First-principles data

Within r2SCAN, Nb2Se [C2/m] (at 300 K) is found to have a cubic force at classical thermal amplitudes (% of harmonic) of 16, a percentage share of four-phonon interactions in the scattering of heat-conducting phonons of 5 and a 100 × κ_C/(κ_P + κ_C) of 2.

ordered Mg0.5Zn0.5S [Pmn21] (at 600 K) was studied in r2SCAN, where its cubic force at classical thermal amplitudes (% of harmonic) equals 29, its percentage share of four-phonon interactions in the scattering of heat-conducting phonons equals 18 and its 100 × κ_C/(κ_P + κ_C) equals 3.

Within r2SCAN, CuF3 [P6322] (at 300 K) is found to have a cubic force at classical thermal amplitudes (% of harmonic) of 18, a percentage share of four-phonon interactions in the scattering of heat-conducting phonons of 6 and a 100 × κ_C/(κ_P + κ_C) of 1.

Within r2SCAN, Tc2Dy2O7 [Fd-3m] (at 300 K) is found to have a cubic force at classical thermal amplitudes (% of harmonic) of 14, a percentage share of four-phonon interactions in the scattering of heat-conducting phonons of 14 and a 100 × κ_C/(κ_P + κ_C) of 15.